Computed values

* Al1 Co1 Ir1 Zr1 [F-43m]: GGA-PBEsol volume 14.7 Å³/atom
* Au2 Ba1 Ca1 Ga2 [P-3m1]: r²SCAN absorption of a small sphere in water (400 to 700 nm) 34 μm²/μm³, absorption of a small sphere in water (700 to 1350 nm) 5.4 μm²/μm³
* Ga12 Mg6 Rh1 [R-3]: r²SCAN unscreened plasma energy of free electrons 4.43 eV, least unscreened plasma energy over polarisations 4.38 eV, lowest plasmon 13.83 eV, plasmonic quality −ε1/ε2 at 633 nm 0.80, sunlight absorbed by an opaque piece 21 %, daylight through a 10 nm film 13 %
* NbFe4Ir [F-43m]: r²SCAN interband ε2 (0.5 eV) 92, interband ε2 (0.75 eV) 70, interband ε2 (1 eV) 41, interband ε2 (1.25 eV) 30, interband ε2 (1.5 eV) 36, interband ε2 (2 eV) 33